1. Ti$_2$Te$_3$ [P2$_1$/m, monoclinic]: r2SCAN+rVV10 density of states at the Fermi level 0.44 per eV per atom